Simulation summary

- Zr3Ir2AuAl3 (P-62m): r2SCAN convex hull distance ΔE$_{hull}$ 54 meV atom⁻¹, cohesive energy of the solid 5.95 eV atom⁻¹, D(E$_F$) 0.33 per eV per atom, unrenormalized Sommerfeld coefficient γ$_0$ 7.11 mJ/(mol K²), theoretical density 9.74 g/cm3, spin-orbit-corrected formation energy per atom -0.904 eV atom⁻¹
- hexagonal Pd$_6$Sr$_2$P$_3$ (P$\bar{6}$2m, hexagonal): r2SCAN convex hull distance ΔE$_{hull}$ 49 meV atom⁻¹, cohesive energy of the solid 4.31 eV atom⁻¹, D(E$_F$) 0.23 per eV per atom, unrenormalized Sommerfeld coefficient γ$_0$ 5.9 mJ/(mol K²), theoretical density 7.54 g/cm3